First-principles data

formula; symmetry; system; theory; computed band gap [eV]
Al1.25V0.75O3; C2/c; random substitutional alloy; HSE06; 2.76
IrRhSc4; C2/c; -; r²SCAN; 0.00